Computed values

Formula  Space group  System  Theory  Result  observed
C3H4N4  P-1  -  r2SCAN+rVV10  S_vib(50 K) 14 J/(mol K); S_vib(100 K) 38 J/(mol K); S_vib(200 K) 79 J/(mol K); S_vib(298 K) 113 J/(mol K); S_vib(600 K) 208 J/(mol K); S_vib(1000 K) 308 J/(mol K)  -
Al2CoMnPt2Ti2  C222  C222-ordered  PBEsol+DMFT  electronic specific-heat coefficient γ 33.920 mJ/(mol K²)  -
Fe2GeHf  Fm-3m  -  DFT-r2SCAN  heat capacity at constant volume (50 K) 14.8 J/(mol K); heat capacity at constant volume (100 K) 50.8 J/(mol K); heat capacity at constant volume (200 K) 82.4 J/(mol K); heat capacity at constant volume (298 K) 91.2 J/(mol K); heat capacity at constant volume (600 K) 97.6 J/(mol K); heat capacity at constant volume (1000 K) 98.8 J/(mol K)  -
CsSc5S8  C2/m  -  DFT-r2SCAN  S_vib(50 K) 38 J/(mol K); S_vib(100 K) 118 J/(mol K); S_vib(200 K) 280 J/(mol K); S_vib(298 K) 399 J/(mol K); S_vib(600 K) 630 J/(mol K); S_vib(1000 K) 806 J/(mol K)  -
InNi4Pt  F-43m  -  DFT-r2SCAN  formation energy relative to the convex hull 135 meV atom⁻¹; cohesion energy 4.52 eV per atom; density of states at the Fermi level 0.79 per eV per atom; Sommerfeld constant without mass enhancement 11.16 mJ/(mol K²); D_calc 11.89 g/cc; formation energy with SOC -0.069 eV per atom  -
Dy2N3Zr2  C2/m  -  r2SCAN, harmonic  high-to-low edge ratio of the lowest-lying vibrational band gap at the r2SCAN level (1 if no gap opens) 1.47; zero-point energy (r2SCAN) 52.2 meV atom⁻¹; r2SCAN phonon entropy Sph(298 K) 164.5 J/(mol K)  -
layered perovskite distrontium ruthenate (Sr2RuO4)  -  -  PBEsol+DMFT  electronic specific-heat coefficient γ 18.676 mJ/(mol K²)  Sommerfeld coefficient = 38.99 mJ/(mol K²) (K2NiF4-type, specific heat)
Ni2Rh2Zn  C2/m  -  DFT-r2SCAN  formation energy relative to the convex hull 66 meV atom⁻¹; cohesion energy 4.44 eV per atom; density of states at the Fermi level 0.82 per eV per atom; Sommerfeld constant without mass enhancement 9.70 mJ/(mol K²); D_calc 10.35 g/cc  -